Simulation summary

With HSE06+D3, we obtain for C10H15N3S8 (P1, triclinic) a volume of 13.0 Å³ per atom.
With r²SCAN, we obtain for Cs3AuO (Pm-3m) a density of 5.175 g/cm³, a mean distance to the nearest neighbour of 3.146 Å, a lattice constant a of 5.812 Å and a mean distance from the Cs site to its 2 nearest neighbours of 2.906 Å.
Calculations on 1T''-VTe2 with r²SCAN+rVV10 yield a log moment slope with log volume of 0.66 and a hydrostatic bulk modulus of 33.0 GPa.
With r²SCAN+rVV10, we obtain for C24H30Dy2O18P6 (P-1, triclinic) an electrons per atom (filled shells, P 3p) of 1.3, a band centre from the valence band top (filled shells, P 3p) of -6.02 eV, an electrons per atom (filled shells, O 2p) of 5.0 and a band centre from the valence band top (filled shells, O 2p) of -3.81 eV.
With r²SCAN+U, we obtain for TiV7O12 (P1) a hole mass (along b) of 0.96 m_e.
Calculations on Ta5N6 (P63/mcm, hexagonal) with r²SCAN (remark: the magnetic order is undecided) yield a net magnetic moment of 0.06 μB per atom.
With r²SCAN, we obtain for KVP2S7 (C2, monoclinic) a highest phonon frequency of 629 cm-1, a highest longitudinal phonon frequency at gamma of 623 cm-1, a mean phonon frequency of 251 cm-1, a Debye temperature of the mean phonon frequency of 481 K, a widest phonon gap of 67 cm-1 and a zero point energy of 46.7 meV/atom.
With r²SCAN, we obtain for antiperovskite Fe3AgN a magnetisation of 1.61 T and a spin polarisation at Fermi level of -79 %.
Calculations on holes in Ba7Cl2F12 (P-6) with HSE06 with spin–orbit coupling (remark: The holes are so heavy that they may hop rather than move in bands, which the calculation assumes) yield a Seebeck coefficient at 300 K (doping 1e+18 per cm³) of 670 μV/K, a Seebeck coefficient at 300 K (doping 1e+19 per cm³) of 471 μV/K, a Seebeck coefficient at 300 K (doping 1e+20 per cm³) of 271 μV/K and a Seebeck coefficient at 300 K (doping 1e+21 per cm³) of 60 μV/K.
With r²SCAN, we obtain for Y2O3 (R-3, rhombohedral) a density of 5.00 g/cm³, an energy above competing phases of 29 meV/atom and a cohesive energy of 7.19 eV/atom. In the lab, Y2O3 (Ia-3) shows a cohesive energy of 6.92 eV per atom. In the lab, Y2O3 (cubic, Ia-3) shows a density of 5.03 g/cm³ (theoretical density).
Calculations on LaScTe3 (Pnma) with HSE yield a calculated least direct gap of 0.19 eV, a calculated band gap with spin-orbit coupling of 0.10 eV and a calculated least direct gap with spin-orbit coupling of 0.12 eV.
Calculations on H at an interstitial site (H_{i}) in 2H-SnS2 (P-3m1, trigonal) (at the allowed chemical potentials that minimize its formation energy) with r²SCAN+rVV10 with HSE06 band edges (remark: further charges may be stable) yield a formation energy with Fermi level at valence band top (charge +1) of -0.46 eV and a formation energy with Fermi level at valence band top (charge -1) of 4.18 eV.
With r²SCAN, we obtain for SnTaO3 (C2, monoclinic) (remark: without scattering by electrons) a lattice thermal conductivity along a at 300 K by the Boltzmann equation in r2SCAN of 3.81 W/(m K), a lattice thermal conductivity along b at 300 K by the Boltzmann equation in r2SCAN of 3.95 W/(m K), a lattice thermal conductivity along c at 300 K by the Boltzmann equation in r2SCAN of 2.23 W/(m K), a mean lattice thermal conductivity with one isotope of each element at 300 K by the Boltzmann equation in r2SCAN of 3.33 W/(m K) and a lattice thermal conductivity in its best direction at 300 K by the Boltzmann equation in r2SCAN of 3.95 W/(m K).
Calculations on SrPbSiS4 (P21/m, monoclinic) with r²SCAN+rVV10 shifted to the HSE06 gap yield an onset of direct absorption at 1 per μm of 3.55 eV, a calculated onset above band gap of 0.25 eV, an onset of direct absorption at 10 per μm of 3.99 eV, a direct absorption at 589 nm of 0.00 per μm and an efficiency of an ideal solar cell 0.5 μm thick by direct absorption of 1.0 %.
With HSE, we obtain for ZnSb4(NH3)6S7 (P-1, triclinic) a calculated least direct gap of 2.62 eV, a calculated band gap with spin-orbit coupling of 2.47 eV and a calculated least direct gap with spin-orbit coupling of 2.57 eV.
Calculations on Sc3ZrCo8 (R3m, rhombohedral) with r²SCAN yield a density of 7.05 g/cm³.
With r²SCAN+rVV10, we obtain for CsHI6 (P-1, triclinic) a formation energy of -0.42 eV per atom.
With r²SCAN, we obtain for Ir2CuZn (C2/m) a field gradient Vzz (Cu) of -4.08 ×10²¹ V/m², a field gradient's asymmetry (Cu) of 0.27, a quadrupole coupling size (Cu) of 21.7 MHz, a highest NQR line (Cu) of 11.0 MHz, a field gradient Vzz (Zn) of -6.93 ×10²¹ V/m² and a field gradient's asymmetry (Zn) of 0.05.
Calculations on Sr3Co4Ga4 (I-43m, cubic) with r²SCAN yield a volume of 19.9 Å³ per atom.
With r²SCAN, we obtain for Zn2Si2PAs3 (C2, monoclinic) a lowest optical phonon at the zone centre (negative if imaginary) of 86.52 cm⁻¹, a mean electronic relative permittivity of 10.58 and a long-wavelength refractive index (mean over directions) of 3.253.
With GGA-PBEsol, we obtain for a (110)-oriented antifluorite Ca2Sn surface (d_slab = 10.6 Å) a calculated smallest direct gap of 0.639 eV. When bulk Ca2Sn (PbCl2 type, Pnma) is measured, the band gap is 0.9 eV.
With r²SCAN, we obtain for YTiRuO6 (Pmn21) a shear modulus of 96 GPa and a Young's modulus of 247 GPa.
Calculations on Y2AuAl2 (C2/m, monoclinic) with r²SCAN yield a states at the Fermi level per eV per atom of its element (Y 4d) of 0.76, a states at the Fermi level per eV per atom of its element (Au 5d) of 0.084 and a states at the Fermi level per eV per atom of its element (Al 3p) of 0.34.
With r²SCAN+D3(BJ), we obtain for Sn3S5Te (Cm, monoclinic) (keeping the W3S5Te lattice) a lowest optical phonon at the zone centre (negative if imaginary) of -72.45 cm⁻¹.
With RPA@r²SCAN, we obtain for YAgTe2 (P-3m1, trigonal) a formation energy of -1.07 eV per atom.
With HSE, we obtain for Sn substituting for Al (Sn_{Al}) (site 3 of 6) in RuCu3Al6 (P3m1, trigonal) (1 out of 24) (remark: doubtful: it includes the strain energy of another functional's geometry) a substitution energy of 0.76 eV.
With r²SCAN+rVV10, we obtain for the (131) surface of Y3AlSe6 (Cmc21) a surface energy of 0.73 J/m².
Calculations on a (101)-oriented BaYCo4P4 surface (P4/mmm, tetragonal) (d_slab = 14.1 Å) with HSE yield a work function of 4.54 eV.
Calculations on C substituting for N (C_{N}) in β-Li3BN2 (4e (0.07, 0.56, 0.78), under optimal growth conditions for forming this defect) with r²SCAN with HSE06 band edges yield a formation energy with Fermi level at valence band top (charge 0) of 2.09 eV and a formation energy with Fermi level at valence band top (charge -1) of 3.90 eV.
With GGA-PBEsol, we obtain for Ni5Ge (Cmme, orthorhombic) (FM) a density of states within about 0.4 eV of the Fermi level of 1.383 states/eV per atom, a spin polarisation near the Fermi level of -10.69 % and a largest spin moment on one atom of 0.163 μB.
With r²SCAN+rVV10, we obtain for hole self-trapping in Mg2HgSe3 (Cc, monoclinic) a trapping energy of 0.03 eV, a level above valence band of 0.70 eV and a distortion energy of 0.67 eV.
With r²SCAN, we obtain for Hf3CoPd2Al3 (P-62m, hexagonal) a unscreened plasma energy of free electrons of 3.00 eV, a least unscreened plasma energy over polarisations of 1.44 eV, a lowest plasmon of 16.63 eV, a sunlight absorbed by an opaque piece of 45 %, a daylight through a 10 nm film of 17 % and a width of hyperbolic range of 0.21 eV.